Calculated properties

Sc5SiSe4 (space group I4/m) by r2SCAN => Vzz(Si) 1.62 ×10²¹ V/m², Si-site field-gradient asymmetry parameter 0.00, Vzz(Se) 1.94 ×10²¹ V/m², Se-site field-gradient asymmetry parameter 0.30
Y3Co2Ga3 (space group Cmcm) by r2SCAN => Vzz(Co) 2.71 ×10²¹ V/m², Co-site field-gradient asymmetry parameter 0.83, unsigned quadrupole coupling constant (QCC) of Co 27.5 MHz, maximum cobalt nuclear quadrupole resonance (NQR) frequency 5.46 MHz
orthorhombic IrNiMoV (space group Pmmm) by r2SCAN => Vzz(V) -1.99 ×10²¹ V/m², V-site field-gradient asymmetry parameter 0.83, unsigned quadrupole coupling constant (QCC) of V 2.50 MHz, maximum vanadium nuclear quadrupole resonance (NQR) frequency 0.497 MHz
beta-NaFeO2-type SnMgN₂ by r2SCAN => Vzz(Mg) -0.37 ×10²¹ V/m², Mg-site field-gradient asymmetry parameter 0.69, unsigned quadrupole coupling constant (QCC) of Mg 1.77 MHz, maximum magnesium nuclear quadrupole resonance (NQR) frequency 0.492 MHz, Vzz(Sn) -1.91 ×10²¹ V/m², Sn-site field-gradient asymmetry parameter 0.79
Ba2ScSb2 (space group Ibam) by r2SCAN+rVV10 => Vzz(Ba) 3.01 ×10²¹ V/m², Ba-site field-gradient asymmetry parameter 0.87, unsigned quadrupole coupling constant (QCC) of Ba 17.2 MHz, maximum barium nuclear quadrupole resonance (NQR) frequency 9.61 MHz, Vzz(Sc) -2.90 ×10²¹ V/m², Sc-site field-gradient asymmetry parameter 0.29
tetragonal AuCs₂HCl₆ (space group I4/mmm) by r2SCAN+rVV10 => Vzz(Cs) 0.61 ×10²¹ V/m², Cs-site field-gradient asymmetry parameter 0.00, unsigned quadrupole coupling constant (QCC) of Cs 0.051 MHz, maximum cesium nuclear quadrupole resonance (NQR) frequency 0.011 MHz, Vzz(H) 0.45 ×10²¹ V/m², H-site field-gradient asymmetry parameter 0.00
YScCu2Ga2 (space group P-3m1) by r2SCAN => Vzz(Y) -4.53 ×10²¹ V/m², Y-site field-gradient asymmetry parameter 0.00, Vzz(Sc) 0.53 ×10²¹ V/m², Sc-site field-gradient asymmetry parameter 0.00, unsigned quadrupole coupling constant (QCC) of Sc 2.85 MHz, maximum scandium nuclear quadrupole resonance (NQR) frequency 0.610 MHz
orthorhombic Al₂HgMg₃Y₂Gd (space group Amm2) by r2SCAN => Vzz(Al) -1.34 ×10²¹ V/m², Al-site field-gradient asymmetry parameter 0.08, unsigned quadrupole coupling constant (QCC) of Al 4.75 MHz, maximum aluminum nuclear quadrupole resonance (NQR) frequency 1.42 MHz